[DFT-r2SCAN] tetragonal SrRh2Ga2 (space group P4/nmm): unscreened plasma energy of free electrons = 3.57 eV, least unscreened plasma energy over polarisations = 2.52 eV, lowest plasmon = 12.79 eV, plasmonic quality −ε1/ε2 at 633 nm = 0.41, sunlight absorbed by an opaque piece = 37 %, daylight through a 10 nm film = 28 %